rVV10 gives MoNbSSe3 [P3m1] a lowest optical phonon at the zone centre (negative if imaginary) of 21.31 cm⁻¹.
r2SCAN meta-GGA predicts that PtBaSi [P21/c] has an interband ε2 (0.5 eV) of 33, an interband ε2 (0.75 eV) of 26, an interband ε2 (1 eV) of 24, an interband ε2 (1.25 eV) of 21, an interband ε2 (1.5 eV) of 19 and an interband ε2 (2 eV) of 11.